Computed values

| Crystal | Symmetry | Functional | Result |
|---|---|---|---|
| orthorhombic Dy3Sb2Te(105) surface | #71 | r²SCAN+rVV10 | surface energy 0.87 J/m^2 |
| tetragonal Pt6ZnSn | #123 | r2SCAN | principal EFG component V_zz at the Zn site -0.09 ×10²¹ V/m²; asymmetry parameter η of the Zn EFG tensor 0.00; Zn quadrupolar coupling constant C_Q (absolute value) 0.266 MHz; frequency of the uppermost Zn NQR line 0.080 MHz; principal EFG component V_zz at the Sn site 2.04 ×10²¹ V/m²; asymmetry parameter η of the Sn EFG tensor 0.00 |
| ZnO(11-20) [P6_3mc]/InVO4(011) [Cmcm] | - | r²SCAN+rVV10 with HSE06 band edges | hole barrier from ZnO into InVO4 1.13 eV; electron barrier from InVO4 into ZnO -1.00 eV |
| triclinic Gd3AlCrS7 | #1 | r2SCAN | average Bader volume of Gd 16.7 Å3; average Bader volume of Al 4.9 Å3; average Bader volume of Cr 10.6 Å3; average Bader volume of S 26.7 Å3 |